DFT results

[DFT-PBEsol] Ga2Al3N3As2 (Imm2): volume of the unit cell = 294.6 Å³, number of atoms in the cell = 20
[DFT-PBE] Fe2PtPd (Pmmm): unit cell volume (Z = 1) = 55.80 Å³
[DFT-PBE] Hf3CoPd2Ge3 (Amm2): cell volume = 297.6 Å³, number of atoms in the cell = 18, volume per atom = 16.53 Å³
[DFT-PBE] RhPd7 (Fm-3m): volume of the unit cell = 485.1 Å³, number of atoms in the cell = 32, volume per atom = 15.16 Å³
[DFT-r2SCAN] PbCuSeF (P4/nmm): unit-cell volume = 147.3 Å³, number of formula units Z = 2
[DFT-PBEsol] IrCu15 (P-6m2): unit cell volume (Z = 1) = 185.0 Å³, volume per atom = 11.56 Å³
[GFN1-xTB (tight binding)] ordered Ge0.0625Si0.9375 (Amm2): cell volume = 707.9 Å³, number of atoms in the cell = 32
[DFT-PBEsol] Rb2Te5 (C2/m): conventional cell volume = 530.2 Å³, number of formula units Z = 2, volume per atom = 37.87 Å³
[PET-MAD-S 1.6 (machine-learned potential)] BaSF (C2/m): unit cell volume (Z = 4) = 273.0 Å³
[PET-OMAD-S (machine-learned potential)] FeB-type LaSi: volume of the conventional unit cell (8 atoms) = 198.3 Å³
[DFT-PBEsol] TiMnCoGa (F-43m): unit-cell volume (Z = 4) = 195.0 Å³
[DFT-HSE06] SnSb2Te4 (R-3m): unit cell volume (hexagonal axes) = 694.7 Å³, number of atoms in the cell = 21, volume per atom = 33.08 Å³